First-principles data

Sn₃InLa₅ (P6₃/mcm) was studied in DFT-r2SCAN, where its net spin moment (with spin-orbit coupling) equals 2.65 μB per formula unit.
Hf4PdZn3 (P4/mmm) was studied in DFT-r2SCAN, where its net spin moment (with spin-orbit coupling) equals 0.67 μB per formula unit.
Within DFT-r2SCAN, FeSn (C2/m) is found to have a net spin moment (with spin-orbit coupling) of 2.44 μB per formula unit.